hydroxylborite (Mg3(BO3)(OH)3) / HSE / calculated band gap: 5.30 eV
SrCaCuO3 (C2/m), at 300 K / r²SCAN / frequency below which heat is carried (50%): 77 cm-1 / frequency below which heat is carried (90%): 219 cm-1